compound, symmetry, case, functional, volume that one added N atom takes up [Å³], change of the cell's net moment with one N atom added [μB]
La₃Ni₄P₄O₂, I4/mmm, Nᵢ, DFT-r2SCAN, 9.8, 0.00
platinum boride (PtB), R3̄m, Nᵢ, DFT-r2SCAN, 13.7, 0.00